Simulation summary

Formula	Symmetry	Theory	Remark	Magnetic moment [μB per formula unit]
CsSrFe3O6	P21	r²SCAN+U	-	0.00
KSi2BS6	P1	r2SCAN meta-GGA	-	0.00
Ge3As2	P-3m1	r2SCAN meta-GGA	-	0.00
YSc2I4Br2	P-3m1	r²SCAN+rVV10	the magnetic order is undecided	0.95
Sn2SeBr2	R-3m	r²SCAN+rVV10	-	0.00
SrPdF5	C2/c	r²SCAN+rVV10	-	0.00
CaScTcH6	F-43m	r2SCAN meta-GGA	-	0.00
LaMnTiPb2	I-4m2	r2SCAN meta-GGA	not the ground state; doubtful	2.19
Cu2SnGeO6	Pmm2	rSCAN	not the ground state	2.0
W4TiC5	P-6m2	rVV10	other calculations of this phase find no net moment	0.58
MnAsSe	P21/c	r2SCAN meta-GGA	-	4.00
Cr3MoFe16Rh4	P-43m	r2SCAN meta-GGA	doubtful; another spin order may be lower	55.90
Tl2CeP2S7	P21/c	r²SCAN+D4	-	1.00
Bi2CoHfO6	P21/c	r²SCAN+U	-	0.00
CuNpO2(TeO3)2	P-1	r²SCAN+rVV10	-	0.00
CaMnSi	P4/nmm	r2SCAN meta-GGA	-	0.00